When Ti3SnO8 [P2] is calculated with r2SCAN meta-GGA, the energy of the self-trapped electron level below the conduction band edge is 0.72 eV, the energy gain on self-trapping of an excess electron is 0.14 eV and the self-trapping energy E<sub>ST</sub> of an electron polaron on a metal or metalloid atom is 0.14 eV.

We ran r2SCAN meta-GGA on Ca<sub>3</sub>MoO<sub>6</sub> [R-3, rhombohedral] and found that its energy of the self-trapped electron level below the conduction band edge is 1.45 eV, its energy gain on self-trapping of an excess electron is 0.60 eV and its self-trapping energy E<sub>ST</sub> of an electron polaron on a metal or metalloid atom is 0.60 eV.

We ran r2SCAN meta-GGA on LiSrBiMoO<sub>6</sub> [P2<sub>1</sub>, monoclinic] and found that its energy of the self-trapped electron level below the conduction band edge is 1.44 eV, its energy gain on self-trapping of an excess electron is 0.54 eV and its self-trapping energy E<sub>ST</sub> of an electron polaron on a metal or metalloid atom is 0.54 eV.